Within DFT-r2SCAN, Al$_{5}$Sc$_{3}$O$_{12}$ [Ia$\bar{3}$d, No. 230] is found to have a magnetic moment per formula unit of 0.00 μB.
Within DFT-r2SCAN, Mn$_{8}$MoHf$_{3}$ [P1, No. 1] is found to have a magnetic moment of 0.51 μB per formula unit.
Within vdW-DF, RhBaF$_{6}$ [R$\bar{3}$m, No. 166] is found to have a net magnetic moment of 1.00 μB per formula unit.
Within DFT-r2SCAN, CoVGe [F$\bar{4}$3m, No. 216] is found to have a total spin moment of 0.00 μB per formula unit.
Within DFT-r2SCAN, Fe2CrAl [P4mm] is found to have a net magnetic moment of 0.00 μB per formula unit.
In$_{2}$CsSbO$_{6}$ [C2/m, No. 12] was studied in DFT-r2SCAN, where its total spin moment equals 0.00 μB per formula unit.
Zn$_{6}$Gd$_{2}$Ge$_{3}$ [P$\bar{6}$2m, No. 189] was studied in DFT-r2SCAN, where its total spin moment equals 0.00 μB per formula unit.
VCaO$_{3}$Cl [Pnma, No. 62] was studied in DFT-r2SCAN, where its net magnetic moment equals 0.00 μB/formula unit.
Ta$_{2}$ZrB$_{4}$ [Immm, No. 71] was studied in DFT-r2SCAN, where its magnetic moment equals 0.00 μB per formula unit.
Within DFT-r2SCAN, IrCrSi$_{2}$ [Pmn2$_{1}$, No. 31] is found to have a magnetic moment of 0.00 μB/formula unit.
orthorhombic MnLiO$_{2}$ was studied in r2SCAN+U, where its magnetic moment equals 0.00 μB per formula unit.
Within HSEsol, chalcopyrite GaCuS$_{2}$ [I$\bar{4}$2d, No. 122] is found to have a magnetic moment of 0.00 μB per formula unit.